r2SCAN meta-GGA run on VNiPt7Cu (Pm, No. 6) finished: volume of the unit cell (Z = 1) = 144.3 Å³
r2SCAN meta-GGA run on VOF2 (C2/c) finished: volume of the unit cell (16 atoms) = 190.4 Å³
MACE-MPA-0 (machine-learned potential) run on ScHf2TaO8 (I-4, No. 82) finished: volume of the unit cell = 268.3 Å³, number of atoms in the cell = 24, volume per atom = 11.18 Å³
DFT (PBEsol) run on AuCuSn8 (C222, No. 21) finished: volume of the unit cell (20 atoms) = 481.8 Å³
HSE06 hybrid DFT run on Cu2ScGaO4 (P-3m1, No. 164) finished: volume of the unit cell = 95.20 Å³, number of atoms in the cell = 8, volume per atom = 11.90 Å³
r2SCAN meta-GGA run on post-perovskite magnesium metagermanate (Cmcm, No. 63) finished: volume of the unit cell (20 atoms) = 181.8 Å³, volume per atom = 9.091 Å³
r²SCAN+rVV10 run on AgCuHgGeTe4 (I-4, No. 82) finished: volume of the unit cell = 477.3 Å³, number of atoms in the cell = 16
revTPSS run on CsCaSbCl6 (P312, No. 149) finished: volume of the unit cell = 340.5 Å³, number of atoms in the cell = 9, volume per atom = 37.83 Å³